Computed values

Task: estimate the r2SCAN result for a (1 0 1)-oriented YSc4Pd5 surface (space group P4/mmm) (13.0 Å thick film).
Answer: theoretical band gap 0.00 eV

Task: estimate the HSE06 result for Cs2Na2Mg4AsP3 (space group I4mm).
Answer: theoretical band gap 1.70 eV

Q: What does OFR2 give for Ti3W2Rh (space group I4/mmm) (I4/mmm ordering, 67% unlike pairs)?
A: The theoretical band gap is 0.00 eV.

Q: What does r2SCAN give for CaYPtCu (space group Amm2)?
A: The theoretical band gap is 0.00 eV.

Task: estimate the HSE06 result for Na7In3Se8 (space group P-1).
Answer: theoretical band gap 2.10 eV

Q: What does HSE06 give for NaLuO2 (space group R3m) (in the unit cell of NaScO2) (remark: doubtful: two programs disagree under PBEsol)?
A: The theoretical band gap is 5.94 eV.

Task: estimate the GW (G0W0 from r2SCAN) result for Ca2Pt3O8 (space group R-3m).
Answer: theoretical band gap 3.07 eV

Q: What does PBEsol give for a (0001)-oriented Ti3Pd4In2 surface (space group P-3m1) (8.5 Å thick film)?
A: The theoretical band gap is 0.00 eV.

Task: estimate the r2SCAN result for HfNbTa2Ge2 (space group Cmcm) (pressure: 2.5 GPa).
Answer: theoretical band gap 0.00 eV

Task: estimate the PBEsol result for LaYScGaC (space group Pmmm) (under biaxial strain of +0.8% in the (001) plane).
Answer: theoretical band gap 0.00 eV

Task: estimate the HSE06 result for langasite-type Ba3Ga2Ge4O14.
Answer: theoretical band gap 4.28 eV

Q: What does r2SCAN give for FeNi4Pt4 (space group I4/mmm)?
A: The theoretical band gap is 0.00 eV.

Task: estimate the HSE06 result for Ga7Se10 (space group R32).
Answer: theoretical band gap 2.56 eV

Task: estimate the HSE06 result for PbYInBr6 (space group P-31c).
Answer: theoretical band gap 3.77 eV

Task: estimate the HSE06+D3 result for CSe2 (space group P42/mnm) (at 0.5 GPa).
Answer: theoretical band gap 2.97 eV

Q: What does r2SCAN+rVV10 give for C30H32N2O8 (space group P-1)?
A: The theoretical band gap is 2.43 eV.